## Pr2Nb2O7Cl2 (C2/m, monoclinic)
r2SCAN results
remark: 4f levels left out
hull distance: 0.0 meV/atom
mass density: 5.57 g/cm³

## Mn2TiWO6 (P1)
r2SCAN+U results
modulus of rigidity: 56 GPa
modulus of elasticity: 150 GPa

## La3Au4Zn7 (C2/m, monoclinic)
r2SCAN results
single-crystal elastic constant C46: -7.3 GPa

## Ba3S4I2 (110) (C2/c, monoclinic), I-terminated, with S beneath, from the bulk band edges
r2SCAN+rVV10 results
surface ionization potential (IP): 5.5 eV

## Cs2CrO4 (Pnma)
r2SCAN results
modulus of rigidity: 12 GPa
modulus of elasticity: 31 GPa

## LaGaOS2 (Pca21)
r2SCAN results
pressure derivative of the band gap: -79.4 meV/GPa
calculated slope of Eg versus the natural logarithm of volume: 4.78 eV
calculated volume deformation potential of the minimum direct band gap: 4.78 eV
K: 60.1 GPa

## Hf2Al3Si2 (C2/m)
r2SCAN results
remark: metallic, and in good metals electrons carry most of the heat
K/G: 1.99
longitudinal sound velocity vL: 5.51 km/s
shear wave velocity: 3.02 km/s
mean sound velocity vm: 3.37 km/s
Debye characteristic temperature: 395 K
κ_min: 1.0 W/(m·K)

## TiRu7O16 (Immm, orthorhombic)
HSE06 results
smallest principal electron effective mass: 0.38 m₀
conduction-band effective mass along the heaviest axis: 15 m₀
me* (DOS): 1.3 m₀
electron effective density of states (Nc) at 300 K: 3.9e+19 cm⁻³
hole effective mass mp*: 1.4 m₀
smallest principal hole effective mass: 0.96 m₀

## Ba3Sc4O9 (R-3m), Fe on Sc's site, site 6c at 0 0 0.28
r2SCAN with HSE06 band edges results
remark: further charges may be stable
full width at half maximum of the emission band at 300 K for hole capture at charge -1: 0.61 eV

## Cd4Se3Te (R3m, rhombohedral)
PET-OMat-S (machine-learned potential) results
min. optical phonon freq. at Γ (imag. as negative): 24.92 cm^-1

## ZnCdBr4 (P2221, orthorhombic)
r2SCAN results
directional harmonic mean hole mass ⟨1/mh*⟩⁻¹: 1.088 m₀

## Hf2ZrC3 (P-3m1, trigonal)
r2SCAN results
N(EF) with SOC: 0.13 per eV per atom
SOC-corrected cohesive energy: 7.80 eV atom⁻¹

## LaAg10Zn2 (Fmmm, orthorhombic)
r2SCAN results
modulus of rigidity: 24.4 GPa
modulus of elasticity: 67.3 GPa
ν: 0.38
mass density: 9.31 g/cm³
K: 92.6 GPa
universal elastic anisotropy (AU): 0.77

## Cr2SiO4 (Fddd)
r2SCAN+D3 results
remark: D3 may have made this false
E_f: -2.4 eV atom⁻¹

## GeRuSe (Pmn21)
r2SCAN + spin-orbit coupling results
remark: The undoped crystal's own electrons and holes change the coefficient by 10 μV/K or more up to 10¹⁸ per cm³ at 600 K and up to 10²⁰ at 900 K, and the second set's often at heavier doping and lower temperature too. Those values, of which some even have their sign reversed, hang on the gap, and on giving electrons and holes the same relaxation time. r2SCAN usually makes a gap too narrow. HSE06 gives these bands a gap of 1.10 eV
electrical conductivity per relaxation time σ/τ of the undoped material at 600 K: 0.019 ×10¹⁸ per Ω m s
electrical conductivity per relaxation time σ/τ of the undoped material at 900 K: 0.32 ×10¹⁸ per Ω m s

## Pnnm PtO2(100) on Fm-3m TbN(100)
r2SCAN+rVV10 results
interfacial work of separation: 1.84 J m⁻²
shortest nearest-neighbour distance across the interface: 2.19 Å
potential step due to the interface dipole: 3.28 eV

## MgCdTe2 (100) (P-4m2, tetragonal), terminated by half a layer of CdTe, with MgTe beneath
r2SCAN+rVV10 results
γ_surf: 0.5 J m⁻²

## Fe2NiRh9 (P4/mmm, tetragonal)
r2SCAN + spin-orbit coupling results
m_orb(Ni) for M ∥ c: 0.060 μB
orbital moment of Ni for a-axis magnetisation: 0.068 μB

## Ti2NbIn (P4/mmm, tetragonal)
r2SCAN results
modulus of rigidity: 52.2 GPa
modulus of elasticity: 135 GPa
ν: 0.29
mass density: 6.87 g/cm³
K: 107 GPa
universal elastic anisotropy (AU): 0.62

## Pb3Ge5 (Amm2), +1.5% biaxial strain in the (010) plane
r2SCAN results
a: 4.425 Å
length of lattice vector b: 8.490 Å
c: 12.78 Å
mass density: 6.812 g/cm³
mean nearest-neighbour distance: 2.613 Å
min. Pb–1NN distance: 2.707 Å

## LN-type ZnSnO3
HSE06 results
calculated energy gap: 3.1 eV
experimental value: band gap 3.4 eV

## ScNi4Bi (F-43m, cubic)
r2SCAN results
calculated energy gap: 0.0 eV

## Na4Mg(SCN)6 (P-31c, trigonal)
r2SCAN results
F_vib(50 K): 81 meV/atom
F_vib(100 K): 77 meV/atom
F_vib(200 K): 62 meV/atom
F_vib(298 K): 38 meV/atom
F_vib(600 K): -69 meV/atom
F_vib(1000 K): -265 meV/atom

## Ta3Ru (Pm-3n)
r2SCAN results
near-Fermi-level density of states (DOS, window half-width ≈ 0.2 eV): 0.605 states/eV per atom
modulus of rigidity (Hill average): 101.3 GPa
E_VRH: 267.0 GPa
elastic stiffness constant C11: 464.3 GPa
elastic stiffness constant C12: 133.4 GPa
elastic stiffness constant C44: 72.15 GPa